Computed values

Within DFT-r2SCAN, ordered Sn0.25Ge0.75Se (C2/m) is found to have a conventional cell volume of 376.7 Å³ and a number of atoms in the cell of 16.
Within PET-OMat-S (machine-learned potential), Fe3B (I-42m) is found to have a volume of the conventional unit cell (32 atoms) of 307.0 Å³.
Within HSE06+D3, ReMo17S36 (P-6m2) is found to have a conventional cell volume (54 atoms) of 897.5 Å³.
Ni4MnLu (F-43m) was studied in DFT-r2SCAN, where its unit cell volume (24 atoms) equals 318.5 Å³ and its volume per atom equals 13.27 Å³.
Sn3Pd4Ge (Pm) was studied in DFT-r2SCAN, where its cell volume V equals 149.4 Å³ and its number of formula units Z equals 1.
ULi6O6 (R-3m) was studied in DFT-r2SCAN, where its cell volume (hexagonal axes, Z = 3) equals 445.8 Å³.
Within rVV10, C2H5N7O4 (P21/c) is found to have a conventional cell volume (Z = 4) of 669.7 Å³ and a volume per atom of 9.301 Å³.
Within DFT-r2SCAN, TiHf2N4 (Cmc21) is found to have a unit cell volume of 311.1 Å³ and a number of formula units Z of 4.